First-principles data

crystal  symmetry  functional  result
tetragonal Fe2NiO3  I4/mmm  PET-OMat-S (machine-learned potential)  volume of the conventional unit cell (Z = 2) 122.7 Å³
orthorhombic HgPb3SeTe3  Amm2  PBEsol  volume of the conventional unit cell 508.9 Å³; number of formula units Z 2
trigonal SSe3Te2Ti3  P3m1  HSE06+D3(BJ)  volume of the conventional unit cell 191.2 Å³; number of atoms in the cell 9; volume per atom 21.25 Å³
Al4Ta3C6  R-3m  PET-OMAD-S (machine-learned potential)  volume of the conventional unit cell (hexagonal axes, 39 atoms) 433.7 Å³; volume per atom 11.12 Å³